{"compound": "NaCl-type barium monoselenide", "system": "Se-site vacancy (V_Se), under the most favorable growth conditions for the defect", "method": "r2SCAN+rVV10 with HSE06 band edges", "remark": "further charges may be stable", "formation energy for EF in the middle of the band gap [eV]": -0.90}
{"compound": "thortveitite-type scandium pyrosilicate", "system": "Zr on the Sc site (Zr_Sc), under the most favorable growth conditions for the defect", "method": "r2SCAN with HSE06 band edges", "remark": "further charges may be stable", "formation energy for EF in the middle of the band gap [eV]": -0.66}